{"compound": "BaTe3", "space_group": "P-42_1m", "method": "HSE06, with r2SCAN's spin-orbit correction", "calculated band gap in the photodiode [eV]": 1.38}
{"compound": "Ba2MgO3", "space_group": "C2/c", "method": "HSE06, with r2SCAN's spin-orbit correction", "calculated band gap in the photodiode [eV]": 5.09}